Computed values

| Formula | Symmetry | Theory | VBM offset between the two spin channels [eV] | Width of the fully spin-polarized energy window above the CBM [eV] |
|---|---|---|---|---|
| BaV$_{6}$O$_{11}$ | Cmcm | r²SCAN+U | 2.27 | 0.75 |
| CoGe2F6 | C2/c | r²SCAN+U | 0.02 | 0.73 |
| LiBa$_{3}$TcO$_{6}$ | C2/c | DFT (r2SCAN) | 1.62 | 0.72 |
| Fe$_{2}$Ti$_{3}$Sb(PO$_{4}$)$_{6}$ | P1 | r²SCAN+U | 0.81 | 0.01 |
| NaPuW2O8 | I-4 | r²SCAN+U | 2.42 | 0.57 |
| Cs4Pu3O10 | P-1 | r²SCAN+U | 0.99 | 0.57 |
| Mn$_{7}$(HPO$_{4}$)$_{4}$(PO$_{4}$)$_{2}$ | P$\bar{1}$ | r²SCAN+U | 0.13 | 0.14 |
| Na$_{3}$PuO$_{4}$(OH)$_{2}$ | Fdd2 | r²SCAN+U | 0.14 | 0.13 |
| CeOI | P4/nmm | r²SCAN+rVV10 | 2.37 | 0.58 |
| MnOF | P4$_{1}$2$_{1}$2 | r²SCAN+U | 0.64 | 2.63 |
| Ca3CoAl4O10 | Pca21 | r²SCAN+U | 0.51 | 0.18 |
| Rb$_{3}$OsCl$_{8}$ | P6$_{3}$mc | r²SCAN+rVV10 | 0.16 | 2.25 |